Tl$_3$NbSe$_4$ [I$\bar{4}$3m]; AMSET without the carriers' screening of phonons (r2SCAN's bands fitted to HSE06's, with spin-orbit coupling); Fröhlich scattering fraction for electrons in the impurity-free crystal at 600 K 96 %; n-type power factor anisotropy at 600 K (AMSET, best-axis peak over worst-axis value at the same doping) 1.0; maximum n-type power factor along the best axis at 600 K (AMSET) 6.3 μW/(cm K²); electrical conductivity at an electron concentration of 10¹⁹ cm⁻³ and 600 K (AMSET) 6 S/cm; μ$_n$ from AMSET at 600 K and 10¹⁹ electrons/cm³ 4 cm2/V·s